DFT results

intermetallic Cu3Ag2Ga8 (P2/m, no. 10) by r²SCAN => states at the Fermi level 0.30 per eV per atom
Cs3Ag2PuCl9 (P-3m1) by r2SCAN+U => states at the Fermi level 0.38 per eV per atom
intermetallic MnRh6Ga5 (Cmmm, no. 65) by r²SCAN => states at the Fermi level 0.18 per eV per atom
V3Ga2N (P4132) by r²SCAN => states at the Fermi level 0.45 per eV per atom
intermetallic IrPd8Pt2 (C2/m, no. 12) by r²SCAN => states at the Fermi level 1.35 per eV per atom
intermetallic FeNi12Al3 (P4/mmm, no. 123) by r²SCAN => states at the Fermi level 0.49 per eV per atom
francium ytterbium sulfide FrYbS2 (R-3m, no. 166) by r2SCAN+rVV10 => states at the Fermi level 0.37 per eV per atom
calcium indium germanide Ca4InGe (C2/c, no. 15) by r²SCAN => states at the Fermi level 0.22 per eV per atom
intermetallic Y2PdZn7 (P-4m2, no. 115) by r²SCAN => states at the Fermi level 0.51 per eV per atom
Ni2PTe2 (P6_3/mmc, no. 194) by r2SCAN+rVV10 => states at the Fermi level 0.50 per eV per atom
intermetallic Nb2NiRh (I4/mmm, no. 139) by r²SCAN => states at the Fermi level 0.79 per eV per atom
Li3Pa2USe6 (C2/m) by r²SCAN => states at the Fermi level 0.38 per eV per atom
intermetallic Fe2Zn (Cmcm, no. 63) by r²SCAN => states at the Fermi level 0.42 per eV per atom
NdPt3B (P4mm) by r²SCAN => states at the Fermi level 0.12 per eV per atom
intermetallic ZrPd7Al2 (I4/mmm, no. 139) by r²SCAN => states at the Fermi level 0.35 per eV per atom
intermetallic Ca3Ni7Sn2 (R-3m, no. 166) by r²SCAN => states at the Fermi level 0.51 per eV per atom